Computed values

compound & space group & theory & result \\
\hline
rhombohedral Po$_3$Se$_4$ & R$\bar{3}$m & r2SCAN+rVV10 & current spin polarization P (majority minus minority) 0.00 %; rms Fermi velocity 9.22 10⁵ m/s; minimum directional plasma frequency 4.83 eV; resistivity scaling figure of merit ρ$_0$ × λ 10.5 10⁻¹⁶ Ω m²; resistivity times electron mean free path along the axis where the product is smallest 8.7 10⁻¹⁶ Ω m²; ρλ figure of merit along the least favorable axis 17.7 10⁻¹⁶ Ω m² \\
tetragonal LaTe$_3$S & P4/nmm & r2SCAN+rVV10 & current spin polarization P (majority minus minority) 0.00 %; rms Fermi velocity 13.50 10⁵ m/s; minimum directional plasma frequency 0.28 eV; resistivity scaling figure of merit ρ$_0$ × λ 17.2 10⁻¹⁶ Ω m²; resistivity times electron mean free path along the axis where the product is smallest 11.5 10⁻¹⁶ Ω m²; highest Drude plasma frequency along any direction 7.89 eV \\